Computed values

GeOsSe (space group Pmn2$_1$, orthorhombic) | r2SCAN meta-GGA | volume of the unit cell (6 atoms): 105.0 Å³
Y$_8$Si (space group P4/mmm, tetragonal) | r2SCAN meta-GGA | cell volume (Z = 1): 301.0 Å³ | volume per atom: 33.44 Å³
Ca$_3$V$_2$O$_8$ (space group R$\bar{3}$m, rhombohedral) | r2SCAN meta-GGA | cell volume V (hexagonal axes, 39 atoms): 497.2 Å³ | volume per atom: 12.75 Å³
LiGaO$_2$ (space group P3m1, trigonal) | MACE-MPA-0 (machine-learned potential) | cell volume V: 44.80 Å³ | number of atoms in the cell: 4
BaAgInP2 (space group C2/m) | DFT (PBEsol) | unit cell volume: 510.8 Å³ | number of atoms in the cell: 20
cubic CdSe (space group F$\bar{4}$3m, cubic) | r2SCAN meta-GGA | unit cell volume (8 atoms): 231.3 Å³
Pr$_3$GaO$_6$ (space group Cmc2$_1$, orthorhombic) | r2SCAN+rVV10 | unit-cell volume: 607.6 Å³ | number of atoms in the cell: 40
bcc Li | PET-OMAD-S (machine-learned potential) | unit cell volume (2 atoms): 40.47 Å³ | volume per atom: 20.24 Å³
Pb$_3$SiO (space group Pm$\bar{3}$m, cubic) | r2SCAN meta-GGA | volume of the unit cell: 122.3 Å³ | number of formula units Z: 1 | volume per atom: 24.47 Å³
ScAlN2 (space group R3m) | DFT-LDA | volume of the conventional unit cell (hexagonal axes): 287.0 Å³ | number of formula units Z: 6
Ag$_3$Fe$_2$VO$_6$ (space group C2/m, monoclinic) | PBE+U | volume of the unit cell: 309.4 Å³ | number of atoms in the cell: 24
WAlSe$_4$ (space group Cmmm, orthorhombic) | DFT (PBEsol) | cell volume: 262.4 Å³ | number of formula units Z: 2
gamma-GeTe (space group Pnma) | HSE06+D3 | conventional cell volume: 217.0 Å³ | number of atoms in the cell: 8
RbCoGaF6 (space group Imma) | PBE+U | cell volume V (36 atoms): 565.6 Å³
LiBr$_3$·2H$_2$O (space group P1, triclinic) | r2SCAN+rVV10 | volume of the unit cell: 159.2 Å³ | number of formula units Z: 1
Cd$_3$HgTe$_4$ (space group R3m, rhombohedral) | Stillinger-Weber (force field) | unit cell volume (hexagonal axes): 813.8 Å³ | number of formula units Z: 3
KCd2As2 (space group I4/mmm) | r2SCAN meta-GGA | unit cell volume (10 atoms): 256.0 Å³
Ga$_3$AlP$_4$ (space group Pmm2, orthorhombic) | GFN1-xTB (tight binding) | cell volume V: 177.7 Å³ | number of formula units Z: 1
TiZrTaS$_6$ (space group P3m1, trigonal) | rVV10 | unit cell volume: 187.3 Å³ | number of formula units Z: 1
Ag$_2$ZnSiTe$_4$ (space group I$\bar{4}$, tetragonal) | r2SCAN+rVV10 | cell volume V (16 atoms): 469.4 Å³
La$_3$As$_2$Te (space group Immm, orthorhombic) | r2SCAN meta-GGA | unit cell volume (12 atoms): 374.4 Å³
PdCu2Ga8 (space group C2/m) | r2SCAN meta-GGA | volume of the unit cell (22 atoms): 356.2 Å³ | volume per atom: 16.19 Å³
GaAl$_5$N$_6$ (space group P31m, trigonal) | DFT (PBE) | unit cell volume: 129.8 Å³ | number of atoms in the cell: 12 | volume per atom: 10.82 Å³
WCu$_4$Al$_3$ (space group P4/mmm, tetragonal) | DFT (PBEsol) | unit cell volume: 103.4 Å³ | number of formula units Z: 1